Computed values

OFR2 predicts that monoclinic Lu₂Sc₂HfN₄ in Cm, monoclinic (remark: doubtful: it includes the strain energy of another functional's geometry) has an energy of mixing from Sc4HfN4 and Lu4HfN4 in the I4/m structure of 14.52 meV/atom.